MnV2O5 (Cmcm, orthorhombic)
functional: DFT-PBE
conventional cell volume (Z = 4): 425.6 Å³